DFT results

MgLa2N (P63/mmc) by MVS (remark: doubtful) → near-Fermi-level density of states (DOS, window half-width ≈ 0.2 eV) 0.867 states/eV per atom
Pd2Au2Zn (I4/mmm) by GGA-PBEsol → near-Fermi-level density of states (DOS, window half-width ≈ 0.2 eV) 0.265 states/eV per atom, polycrystalline shear modulus in the Voigt-Reuss-Hill approximation 47.69 GPa, aggregate Young's modulus Y (VRH) 131.3 GPa, C<sub>11</sub> 225.8 GPa, C<sub>12</sub> 135.9 GPa, C<sub>13</sub> 166.3 GPa
epsilon-Co<sub>3</sub>N, uniaxial strain ε = +0.75% along [0001] by GGA-PBEsol → near-Fermi-level density of states (DOS, window half-width ≈ 0.2 eV) 1.206 states/eV per atom, spin polarisation of the electronic states near the Fermi level -43.47 %, largest local magnetic moment (spin contribution) 0.841 μ_B, elastic strain energy 0.366 meV/atom, uniaxial normal stress (compression negative) 1.653 GPa
KSeS<sub>7</sub> (Cm) by vdW-DF2 → near-Fermi-level density of states (DOS, window half-width ≈ 0.2 eV) 0.412 states/eV per atom